Task: estimate the r2SCAN shifted to the HSE06 gap result for K5U2O4F9 in C2/c.
Answer: onset of direct absorption at 1 per μm 5.59 eV, calculated onset above band gap 0.42 eV, onset of direct absorption at 10 per μm 6.10 eV, direct absorption at 589 nm 0.00 per μm and efficiency of an ideal solar cell 0.5 μm thick by direct absorption 0.0 %

Task: estimate the r2SCAN+rVV10 shifted to the HSE06 gap result for C2H18F6N8O2Si in P-1.
Answer: onset of direct absorption at 1 per μm 7.17 eV, calculated onset above band gap 0.34 eV, onset of direct absorption at 10 per μm 7.38 eV, direct absorption at 589 nm 0.00 per μm and efficiency of an ideal solar cell 0.5 μm thick by direct absorption 0.0 %

Q: What does r2SCAN shifted to the HSE06 gap give for RaLuF5 in C2/c?
A: The onset of direct absorption at 1 per μm is 9.27 eV, the calculated onset above band gap is 0.26 eV, the onset of direct absorption at 10 per μm is 10.12 eV, the direct absorption at 589 nm is 0.00 per μm and the efficiency of an ideal solar cell 0.5 μm thick by direct absorption is 0.0 %.

Q: What does r2SCAN shifted to the HSE06 gap give for GaS2BrO8 in C2/m?
A: The onset of direct absorption at 1 per μm is 5.51 eV, the calculated onset above band gap is 1.52 eV, the onset of direct absorption at 10 per μm is 5.65 eV, the direct absorption at 589 nm is 0.00 per μm and the efficiency of an ideal solar cell 0.5 μm thick by direct absorption is 0.0 %.

Q: What does r2SCAN+rVV10 shifted to the HSE06 gap give for Cs4ZnH6 in Cm?
A: The onset of direct absorption at 1 per μm is 3.91 eV, the calculated onset above band gap is 0.08 eV, the onset of direct absorption at 10 per μm is 4.27 eV, the direct absorption at 589 nm is 0.00 per μm and the efficiency of an ideal solar cell 0.5 μm thick by direct absorption is 0.1 %.

Task: estimate the r2SCAN shifted to the HSE06 gap result for CaScO(BO3) in Pnma.
Answer: onset of direct absorption at 1 per μm 6.39 eV, calculated onset above band gap 0.20 eV, onset of direct absorption at 10 per μm 6.73 eV, direct absorption at 589 nm 0.00 per μm and efficiency of an ideal solar cell 0.5 μm thick by direct absorption 0.0 %

Q: What does r2SCAN+rVV10 shifted to the HSE06 gap give for C8H16N2O6Zn in P21/c?
A: The onset of direct absorption at 1 per μm is 6.13 eV, the calculated onset above band gap is 0.16 eV, the onset of direct absorption at 10 per μm is 7.56 eV, the direct absorption at 589 nm is 0.00 per μm and the efficiency of an ideal solar cell 0.5 μm thick by direct absorption is 0.0 %.

Q: What does r2SCAN+rVV10 shifted to the HSE06 gap give for C10H12O3 in P21?
A: The onset of direct absorption at 1 per μm is 5.33 eV, the calculated onset above band gap is 0.21 eV, the onset of direct absorption at 10 per μm is 5.43 eV, the direct absorption at 589 nm is 0.00 per μm and the efficiency of an ideal solar cell 0.5 μm thick by direct absorption is 0.0 %.

Task: estimate the r2SCAN+U shifted to the HSE06 gap result for V5O12 in C2.
Answer: onset of direct absorption at 1 per μm 3.23 eV, calculated onset above band gap 0.58 eV, onset of direct absorption at 10 per μm 4.17 eV, direct absorption at 589 nm 0.00 per μm and efficiency of an ideal solar cell 0.5 μm thick by direct absorption 2.1 %

Task: estimate the r2SCAN shifted to the HSE06 gap result for NaLiNpO4 in Imma.
Answer: onset of direct absorption at 1 per μm 4.36 eV, calculated onset above band gap 0.77 eV, onset of direct absorption at 10 per μm 4.88 eV, direct absorption at 589 nm 0.00 per μm and efficiency of an ideal solar cell 0.5 μm thick by direct absorption 0.2 %

Task: estimate the r2SCAN shifted to the HSE06 gap result for K2P2O5F2 in C2/c.
Answer: onset of direct absorption at 1 per μm 8.11 eV, calculated onset above band gap 1.01 eV, onset of direct absorption at 10 per μm 9.14 eV, direct absorption at 589 nm 0.00 per μm and efficiency of an ideal solar cell 0.5 μm thick by direct absorption 0.0 %

Task: estimate the r2SCAN+rVV10 shifted to the HSE06 gap result for C15H13FO2 in P-1.
Answer: onset of direct absorption at 1 per μm 4.31 eV, calculated onset above band gap 0.10 eV, onset of direct absorption at 10 per μm 4.71 eV, direct absorption at 589 nm 0.00 per μm and efficiency of an ideal solar cell 0.5 μm thick by direct absorption 0.0 %

Task: estimate the r2SCAN shifted to the HSE06 gap result for CsAgF2 in Cmcm.
Answer: onset of direct absorption at 1 per μm 4.14 eV, calculated onset above band gap 0.93 eV, onset of direct absorption at 10 per μm 6.71 eV, direct absorption at 589 nm 0.00 per μm and efficiency of an ideal solar cell 0.5 μm thick by direct absorption 0.0 %

Q: What does r2SCAN shifted to the HSE06 gap give for Cs3GaO3 in C2/m?
A: The onset of direct absorption at 1 per μm is 4.57 eV, the calculated onset above band gap is 0.31 eV, the onset of direct absorption at 10 per μm is 4.88 eV, the direct absorption at 589 nm is 0.00 per μm and the efficiency of an ideal solar cell 0.5 μm thick by direct absorption is 0.0 %.

Q: What does r2SCAN shifted to the HSE06 gap give for K2CaP4O12 in I-4?
A: The onset of direct absorption at 1 per μm is 8.44 eV, the calculated onset above band gap is 0.72 eV, the onset of direct absorption at 10 per μm is 9.39 eV, the direct absorption at 589 nm is 0.00 per μm and the efficiency of an ideal solar cell 0.5 μm thick by direct absorption is 0.0 %.

Q: What does r2SCAN+rVV10 shifted to the HSE06 gap give for Rb2KLaBr6 in P21/c?
A: The onset of direct absorption at 1 per μm is 5.94 eV, the calculated onset above band gap is 0.05 eV, the onset of direct absorption at 10 per μm is 6.01 eV, the direct absorption at 589 nm is 0.00 per μm and the efficiency of an ideal solar cell 0.5 μm thick by direct absorption is 0.0 %.

Q: What does r2SCAN+rVV10 shifted to the HSE06 gap give for CsCrP2Se3S4 in C2?
A: The onset of direct absorption at 1 per μm is 2.83 eV, the calculated onset above band gap is 0.08 eV, the onset of direct absorption at 10 per μm is 3.22 eV, the direct absorption at 589 nm is 0.00 per μm and the efficiency of an ideal solar cell 0.5 μm thick by direct absorption is 6.4 %.

Task: estimate the r2SCAN shifted to the HSE06 gap result for Li7P3S11 in P-1.
Answer: onset of direct absorption at 1 per μm 3.96 eV, calculated onset above band gap 0.25 eV, onset of direct absorption at 10 per μm 4.53 eV, direct absorption at 589 nm 0.00 per μm and efficiency of an ideal solar cell 0.5 μm thick by direct absorption 0.1 %

Task: estimate the r2SCAN+U+rVV10 shifted to the HSE06 gap result for CoZrBr6 in C2/c.
Answer: onset of direct absorption at 1 per μm 3.59 eV, calculated onset above band gap 0.09 eV, onset of direct absorption at 10 per μm 3.79 eV, direct absorption at 589 nm 0.00 per μm and efficiency of an ideal solar cell 0.5 μm thick by direct absorption 0.9 %

Q: What does r2SCAN shifted to the HSE06 gap+SOC give for YBiO2S in P21/m?
A: The onset of direct absorption at 1 per μm is 3.09 eV, the calculated onset above band gap is 0.37 eV, the onset of direct absorption at 10 per μm is 3.39 eV, the direct absorption at 589 nm is 0.00 per μm and the efficiency of an ideal solar cell 0.5 μm thick by direct absorption is 3.0 %.

Q: What does r2SCAN+rVV10 shifted to the HSE06 gap give for K3PmHo2S6 in C2/m (remark: 4f levels left out)?
A: The onset of direct absorption at 1 per μm is 3.83 eV, the calculated onset above band gap is 0.64 eV, the onset of direct absorption at 10 per μm is 3.94 eV, the direct absorption at 589 nm is 0.00 per μm and the efficiency of an ideal solar cell 0.5 μm thick by direct absorption is 0.2 %.

Q: What does r2SCAN+rVV10 shifted to the HSE06 gap give for C14H12BBrF4O2 in P-1?
A: The onset of direct absorption at 1 per μm is 4.81 eV, the calculated onset above band gap is 0.06 eV, the onset of direct absorption at 10 per μm is 4.85 eV, the direct absorption at 589 nm is 0.00 per μm and the efficiency of an ideal solar cell 0.5 μm thick by direct absorption is 0.0 %.

Q: What does r2SCAN shifted to the HSE06 gap+SOC give for matlockite-type PbBrF?
A: The onset of direct absorption at 1 per μm is 3.98 eV, the calculated onset above band gap is 0.79 eV, the onset of direct absorption at 10 per μm is 4.10 eV, the direct absorption at 589 nm is 0.00 per μm and the efficiency of an ideal solar cell 0.5 μm thick by direct absorption is 0.2 %.

Q: What does r2SCAN shifted to the HSE06 gap give for TeO3 in Pnna?
A: The onset of direct absorption at 1 per μm is 3.94 eV, the calculated onset above band gap is 0.64 eV, the onset of direct absorption at 10 per μm is 4.65 eV, the direct absorption at 589 nm is 0.00 per μm and the efficiency of an ideal solar cell 0.5 μm thick by direct absorption is 0.1 %.